Calculated properties

With r2SCAN+D4, we obtain for MoSeS (space group P-3m1) an area-normalized exfoliation energy of 18.3 meV/Å², an ionisation energy of a free-standing layer of 5.83 eV, a net sheet magnetisation of a free-standing layer of 0 μB per nm², a computed difference between the minimum direct gap and the fundamental band gap of the freestanding monolayer of 0.05 eV and a computed E_g(monolayer) − E_g(bulk) of 0.71 eV.

With r2SCAN+rVV10, we obtain for 1T-NiTe2 (space group P-3m1) an area-normalized exfoliation energy of 35.8 meV/Å².

With r2SCAN+rVV10, we obtain for BeHCl (space group Cmc21) (orbitals: Be Cl H) an area-normalized exfoliation energy of 11.8 meV/Å², a relative Be-s weight at the valence band edge of the isolated layer of 1 %, a relative Be-p weight at the valence band edge of the isolated layer of 5 %, a relative Cl-s weight at the valence band edge of the isolated layer of 0.0 %, a relative Cl-p weight at the valence band edge of the isolated layer of 59 % and a relative H-s weight at the valence band edge of the isolated layer of 33 %.

With PBE, we obtain for Hg₂GeSe₄ (space group I4̄2m) an area-normalized exfoliation energy of 2.5 meV/Å².

With r2SCAN+rVV10, we obtain for HfTe₃ (space group P2₁/m) an area-normalized exfoliation energy of 23.6 meV/Å², an ionisation energy of a free-standing layer of 5.11 eV, a net sheet magnetisation of a free-standing layer of 0 μB per nm², a computed E_g(monolayer) − E_g(bulk) of 0.00 eV and a vacuum-level shift from one side of a freestanding layer to the other of 0.00 eV.

Calculations on LaTeBr (space group Pmmn) with r2SCAN+rVV10 yield an area-normalized exfoliation energy of 12.6 meV/Å².

Calculations on HfS₂ (space group P6₃/mmc) with r2SCAN+rVV10 yield an area-normalized exfoliation energy of 17.1 meV/Å².

With r2SCAN+rVV10, we obtain for HgBi₂S₄ (space group C2/m) an area-normalized exfoliation energy of 26.7 meV/Å² and an exfoliation energy without dispersion correction of 13.8 meV/Å².

Calculations on InCl (space group Cmcm) with r2SCAN+rVV10 yield an area-normalized exfoliation energy of 20.4 meV/Å².

With r2SCAN+D4, we obtain for AgGeSb2Te5 (space group P3m1) an area-normalized exfoliation energy of 28.9 meV/Å² and an exfoliation energy without dispersion correction of 14.4 meV/Å².

With r2SCAN+rVV10, we obtain for LaGeCl (space group R3̄m) an area-normalized exfoliation energy of 15.6 meV/Å².

Calculations on W₂O₂BrCl₃ (space group Cm) with r2SCAN+rVV10 yield an area-normalized exfoliation energy of 16.0 meV/Å².

With vdW-DF-cx, we obtain for HfGePo₂Te₂ (space group Cm) an area-normalized exfoliation energy of 26.9 meV/Å².

With optB86b-vdW, we obtain for matlockite-type PbIF an area-normalized exfoliation energy of 18.7 meV/Å², an ionisation energy of a free-standing layer of 6.65 eV, a net sheet magnetisation of a free-standing layer of 0 μB per nm², a computed difference between the minimum direct gap and the fundamental band gap of the freestanding monolayer of 0.44 eV and a computed E_g(monolayer) − E_g(bulk) of 0.52 eV.

Calculations on BiSBr (space group P3m1) with r2SCAN+D4 yield an area-normalized exfoliation energy of 11.8 meV/Å².

With vdW-DF3-opt2, we obtain for WO2Br2 (space group Cc) an area-normalized exfoliation energy of 13.6 meV/Å².